Simulation summary

tetragonal CsAu<sub>2</sub>Sb in I4<sub>1</sub>/amd was studied in HSE06, where its net magnetisation per formula unit equals 0.00 μ_B.
Pd4ZnAl3 in R-3m was studied in r²SCAN, where its net moment per formula unit equals 0.00 μB.
Within r2SCAN+rVV10, monoclinic MnRhTe<sub>4</sub> in P2/m is found to have a net moment per formula unit of 0.00 μB.
Within r²SCAN, orthorhombic Si<sub>2</sub>N<sub>3</sub>H (silicon nitride imide) in Cmc2<sub>1</sub> is found to have a M<sub>tot</sub> of 0.00 μB per formula unit.